Ca2WTiO6 (C2/m, #12)
functional: DFT-LDA
conventional cell volume: 224.2 Å³
number of atoms in the cell: 20
volume per atom: 11.21 Å³

AgIn2 (P4/mmm, #123)
functional: DFT (PBEsol)
conventional cell volume (3 atoms): 66.90 Å³
volume per atom: 22.30 Å³

CaWO4 (calcium tungsten oxide) (I4_1/a, #88)
functional: HSE06 hybrid DFT
conventional cell volume: 315.4 Å³
number of atoms in the cell: 24
volume per atom: 13.14 Å³

LiBa4Ga5Se12 (P-421c)
functional: r2SCAN meta-GGA
conventional cell volume (Z = 2): 1235 Å³
volume per atom: 28.06 Å³

face-centered cubic metallic lithium
functional: HSE06 hybrid DFT
conventional cell volume (4 atoms): 81.83 Å³
volume per atom: 20.46 Å³

rock-salt barium selenide
functional: MACE-MPA-0 (machine-learned potential)
conventional cell volume (Z = 4): 296.6 Å³

RuAgCuIn (Pmmm)
functional: vdW-DF-cx
conventional cell volume (Z = 1): 62.16 Å³

BaHo2PdO5 (P4/mbm, #127)
functional: r2SCAN meta-GGA
conventional cell volume: 245.5 Å³
number of formula units Z: 2
volume per atom: 13.64 Å³

Mn3SnO8 (P6_3mc, #186)
functional: r2SCAN+U
conventional cell volume: 263.3 Å³
number of atoms in the cell: 24
volume per atom: 10.97 Å³

orthorhombic PtSi (Pnma)
functional: SevenNet-0 (machine-learned potential)
conventional cell volume (8 atoms): 123.4 Å³

diamond-cubic Ge (Fd-3m)
functional: PBE+D3
conventional cell volume: 191.2 Å³
number of atoms in the cell: 8

CaRuRhP2 (I-4m2)
functional: HSE06 hybrid DFT
conventional cell volume: 155.3 Å³
number of atoms in the cell: 10